Calculated properties

Within r2SCAN, Pd8Zn2Bi (C2/m) is found to have a magnitude of e²qQ/h at the Bi site of 261 MHz and a highest zero-field quadrupole resonance frequency of the Bi nuclei of 43.4 MHz.

Within r2SCAN, intermetallic Hf4Pd7Ga6 (Im-3m, cubic) is found to have a magnitude of e²qQ/h at the Ga site of 8.12 MHz and a highest zero-field quadrupole resonance frequency of the Ga nuclei of 4.06 MHz.